Crystal, Symmetry, Case, Method, Remark, Magnetic moment [μB per atom], experimental value
monoclinic iron thiophosphate, C2/m, -, optB86b-vdW, -, 0.00, -
Ti6ON, P-31c, -, r²SCAN, -, 0.00, -
hexagonal Co₃Ru, P6₃/mmc, -, r²SCAN, -, 1.63, -
tetragonal MnZnSi, I4/mmm, -, MGGAC, doubtful, 0.26, -
ZnMn2O4, I41/amd, -, r²SCAN, in its own antiferromagnetic order, 0.00, -
monoclinic Rb₃Cr₂PuSe₆, C2/m, -, r²SCAN+rVV10, -, 0.92, -
tetragonal Fe₆CoSi, P4/mmm, +1% equibiaxial strain in (110), r²SCAN, -, 2.06, -
cubic Ba₂Hf₂Si₃O₁₂, P2₁3, -, r²SCAN, -, 0.00, -
rhombohedral Hf₂ZrMn₉, R-3m, -, r²SCAN, -, 0.00, -
monoclinic Fe₂Pd₂Ni₃, C2/m, "+1.6% biaxial strain parallel to (001), zero out-of-plane strain", r²SCAN, -, 1.28, -
SrLaMnTaO6, Pc, -, r²SCAN+U, -, 0.00, -
orthorhombic TiV₆Ga, Amm2, -, r²SCAN, -, 0.00, -
hexagonal FeGe, P6/mmm, -, LDA, -, 0.58, "FeGe (B20, P213): saturation moment per atom = 0.5 μB (bulk, field-saturated helimagnet)"
rhombohedral KScSe₂, R-3m, -, r²SCAN, -, 0.00, -
Gd2CuO4, I4/mmm, -, r²SCAN, -, 0.00, -
orthorhombic manganese tetraboride, Immm, -, r²SCAN, -, 0.13, -
rhombohedral MgHfN₂, R-3m, -, r²SCAN+rVV10, -, 0.00, -
tetragonal Th₃Am₂O₉, I-4m2, -, r²SCAN, -, 0.86, -
tetragonal FeRh₄ZnIn₂, P4/mmm, -, r²SCAN, -, 0.57, -
tetragonal Li₃Mn₅Ni₅Ge₅, I-4m2, -, r²SCAN, -, 1.03, -
Y3Mg, P4/mmm, -, r²SCAN, -, 0.17, -
C14H8CuN8, Cc, -, r²SCAN+rVV10, -, 0.03, -
orthorhombic Cr₆B, Cmcm, -, r²SCAN, -, 0.00, -
rhombohedral CrNiO₃, R-3, -, PBEsol+SOC, -, 0.00, -
G-phase Ti₆Co₇Al₁₆, -, -, r²SCAN, -, 0.13, -
rhombohedral Na₃NdCl₆, R3, -, r²SCAN+rVV10, 4f moments left out, 0.00, -
tetragonal Sc₄NbCo₅, P4/mmm, "(110) surface plane, 8.7 Å thin film", GGA-PBEsol, -, 0.04, -
trigonal RbMn₂PuBr₈, P-3, -, r²SCAN+U, -, 1.25, -
monoclinic MnRh₂WO₈, P2/m, -, OFR2, -, 0.26, -
orthorhombic NiPt₂Zn, Pmmm, -, r²SCAN, -, 0.00, -
monoclinic Bi₄MnTe₇, C2/m, -, r²SCAN+rVV10, -, 0.00, -
monoclinic BeSiB₂N₄, Pc, -, HSE06, -, 0.00, -